We ran r2SCAN on NdAuPb (P63/mmc) (remark: 4f levels left out) and found that its calculated energy band gap is 0.0 eV.